Computed values

Task: estimate the r²SCAN result for strontium lead germanide (Sr2PbGe2) (Cmmm) (remark: metallic, and in good metals electrons carry most of the heat).
Answer: bulk over shear modulus 1.68, longitudinal sound speed 3.51 km/s, transverse sound speed 2.02 km/s, mean sound speed 2.25 km/s, Debye temperature 218 K and minimum lattice thermal conductivity 0.44 W/(m K)

Q: What does r²SCAN give for Zn2SiO5 (Imm2)?
A: The bulk over shear modulus is 3.14, the longitudinal sound speed is 6.24 km/s, the transverse sound speed is 2.95 km/s, the mean sound speed is 3.32 km/s, the Debye temperature is 414 K and the minimum lattice thermal conductivity is 1.2 W/(m K).

Q: What does r²SCAN give for ZnSnAsP (I212121)?
A: The bulk over shear modulus is 1.72, the longitudinal sound speed is 4.88 km/s, the transverse sound speed is 2.79 km/s, the mean sound speed is 3.11 km/s, the Debye temperature is 321 K and the minimum lattice thermal conductivity is 0.70 W/(m K).

Task: estimate the r2SCAN+U result for Ti2VO5(OH) (P21/c).
Answer: bulk over shear modulus 2.10, longitudinal sound speed 8.18 km/s, transverse sound speed 4.41 km/s, mean sound speed 4.92 km/s, Debye temperature 686 K and minimum lattice thermal conductivity 2.1 W/(m K)

Task: estimate the r²SCAN result for tantalum carbide (Ta4C3) (C2/m) (remark: metallic, and in good metals electrons carry most of the heat).
Answer: bulk over shear modulus 1.84, longitudinal sound speed 5.87 km/s, transverse sound speed 3.30 km/s, mean sound speed 3.67 km/s, Debye temperature 473 K and minimum lattice thermal conductivity 1.3 W/(m K)

Task: estimate the r²SCAN result for magnesium tin fluoride (Mg2SnF6) (P-31m).
Answer: bulk over shear modulus 2.62, longitudinal sound speed 5.45 km/s, transverse sound speed 2.74 km/s, mean sound speed 3.07 km/s, Debye temperature 384 K and minimum lattice thermal conductivity 1.1 W/(m K)

Task: estimate the r2SCAN+U result for Co3In2O8 (C2/m).
Answer: bulk over shear modulus 2.63, longitudinal sound speed 6.78 km/s, transverse sound speed 3.41 km/s, mean sound speed 3.82 km/s, Debye temperature 521 K and minimum lattice thermal conductivity 1.6 W/(m K)

Task: estimate the r2SCAN+rVV10 result for Ba3Pt2 intermetallic (R-3m) (remark: metallic, and in good metals electrons carry most of the heat).
Answer: bulk over shear modulus 3.30, longitudinal sound speed 2.04 km/s, transverse sound speed 0.95 km/s, mean sound speed 1.06 km/s, Debye temperature 93 K and minimum lattice thermal conductivity 0.19 W/(m K)

Task: estimate the r²SCAN result for Pd6Cu5Zn (Cmmm) (remark: metallic, and in good metals electrons carry most of the heat).
Answer: bulk over shear modulus 3.06, longitudinal sound speed 4.82 km/s, transverse sound speed 2.30 km/s, mean sound speed 2.59 km/s, Debye temperature 325 K and minimum lattice thermal conductivity 0.93 W/(m K)

Task: estimate the r²SCAN result for Sc6SiSe3S2 (C2/m) (remark: metallic, and in good metals electrons carry most of the heat).
Answer: bulk over shear modulus 1.55, longitudinal sound speed 6.27 km/s, transverse sound speed 3.69 km/s, mean sound speed 4.09 km/s, Debye temperature 452 K and minimum lattice thermal conductivity 1.0 W/(m K)

Q: What does r²SCAN give for BaSr4Pd (C2/c) (remark: metallic, and in good metals electrons carry most of the heat)?
A: The bulk over shear modulus is 1.58, the longitudinal sound speed is 2.63 km/s, the transverse sound speed is 1.54 km/s, the mean sound speed is 1.71 km/s, the Debye temperature is 139 K and the minimum lattice thermal conductivity is 0.24 W/(m K).

Task: estimate the r²SCAN result for MnRh2Ga3 (P4/mmm) (remark: metallic, and in good metals electrons carry most of the heat).
Answer: bulk over shear modulus 2.29, longitudinal sound speed 5.01 km/s, transverse sound speed 2.63 km/s, mean sound speed 2.94 km/s, Debye temperature 366 K and minimum lattice thermal conductivity 1.0 W/(m K)

Q: What does r²SCAN give for SrMg6In4 intermetallic (P-6m2) (remark: metallic, and in good metals electrons carry most of the heat)?
A: The bulk over shear modulus is 2.00, the longitudinal sound speed is 4.09 km/s, the transverse sound speed is 2.24 km/s, the mean sound speed is 2.49 km/s, the Debye temperature is 253 K and the minimum lattice thermal conductivity is 0.55 W/(m K).

Q: What does r2SCAN+rVV10 give for yttrium bismuth selenide (YBiSe) (P4/nmm)?
A: The bulk over shear modulus is 1.81, the longitudinal sound speed is 3.96 km/s, the transverse sound speed is 2.23 km/s, the mean sound speed is 2.48 km/s, the Debye temperature is 248 K and the minimum lattice thermal conductivity is 0.53 W/(m K).

Q: What does r2SCAN+rVV10 give for indium tin selenide (InSnSe3) (P-31m)?
A: The bulk over shear modulus is 2.51, the longitudinal sound speed is 2.86 km/s, the transverse sound speed is 1.46 km/s, the mean sound speed is 1.64 km/s, the Debye temperature is 161 K and the minimum lattice thermal conductivity is 0.35 W/(m K).

Task: estimate the r²SCAN result for Ti4In3Al intermetallic (P4/mmm) (remark: metallic, and in good metals electrons carry most of the heat).
Answer: bulk over shear modulus 1.59, longitudinal sound speed 5.43 km/s, transverse sound speed 3.18 km/s, mean sound speed 3.53 km/s, Debye temperature 398 K and minimum lattice thermal conductivity 0.94 W/(m K)